SbS$_{2}$ (Pa$\bar{3}$)
functional: r2SCAN+D4
remark: doubtful: it includes the strain energy of another functional's geometry
relative total energy (C2/m phase taken as zero): 259.0 meV/atom